Simulation summary

| Compound | Space group | Functional | Unit cell volume (Z = 1) [Å³] |
|---|---|---|---|
| BaPd5 | P6/mmm, hexagonal | r2SCAN meta-GGA | 116.0 |